Computed values

Within r²SCAN, monoclinic Ba$_{2}$Au$_{2}$Al in C2/m is found to have a V$_{zz}$(Al) of 1.14 ×10²¹ V/m², an electric field gradient asymmetry η at the aluminum nucleus of 0.21, an abs(C$_{Q}$) for Al of 4.05 MHz and a highest Al NQR frequency of 1.20 MHz.